Simulation summary

According to SCAN, demicheleite-(Br) (bismuth sulfobromide) has a volume of the conventional unit cell of 339.6 Å³, a number of formula units Z of 4 and a volume per atom of 28.30 Å³.
According to PBEsol, rhombohedral LaMgAuAg intermetallic (R3m, #160) has a unit cell volume (hexagonal axes) of 274.0 Å³, a number of formula units Z of 3 and a volume per atom of 22.83 Å³.
According to PBEsol, monoclinic Al2 As1 N1 (Cm, #8) has a unit-cell volume (Z = 6) of 370.6 Å³.
According to HSE06, TiTa7 (P4/mmm) has a conventional cell volume of 143.9 Å³ and a number of atoms in the cell of 8.